Simulation summary

| compound | space group | system | functional | result | experiment |
|---|---|---|---|---|---|
| t-Se | - | under +3.38% shear between [0001] and [1-100] | r2SCAN+rVV10 | theoretical band gap 0.93 eV | unstrained Se (gray, helical chains, P3121): band gap = 1.84 eV |
| CaLaSbTe | R3m | - | r2SCAN+rVV10 | energy of formation -1.66 eV/atom | - |